DFT results

Compound	Space group	Case	Functional	Remark	Result
SnTeS4	P2/m	-	r²SCAN+D3(BJ)	-	calculated minimum direct band gap 1.315 eV
AgPO3	C2/m	on the lattice of AgAsO3	HISS+SOC	-	calculated Eg 3.19 eV
GaSb/amorphous La0.6Be0.4O1.3 interface	-	-	r²SCAN with hybrid band edges	a learned potential made the glass; this method failed its lab check	ΔEc (insulator minus the semiconductor) 2.536 eV; ΔEv (barrier for holes from the semiconductor into the insulator) 2.693 eV
monoclinic K3Sr2SbO6	C2/m	-	r²SCAN shifted to the HSE06 gap	-	long-wavelength limit of the optical refractive index n∞ 1.75; high-frequency dielectric constant ε∞ 3.07; real part of the complex refractive index at 589 nm 1.78; long-wavelength birefringence 0.029; refractive-index anisotropy at 589 nm 0.031; reciprocal dispersive power 36